PBEsol gives Ir2InSn in P4/mmm, No. 123 a unit-cell volume of 66.95 Å³ and a number of atoms in the cell of 4.
HSE06+D3(BJ) gives ZrMo2S8 in C2/m a unit-cell volume (22 atoms) of 468.9 Å³.
r²SCAN gives RbSc2F7 in P4/mmm a unit-cell volume (Z = 1) of 173.2 Å³.
SevenNet-l3i5+D3(BJ) (machine-learned potential) gives ordered Sn0.25Si0.75O2 in C2, No. 5 a unit-cell volume (24 atoms) of 352.0 Å³ and a volume per atom of 14.67 Å³.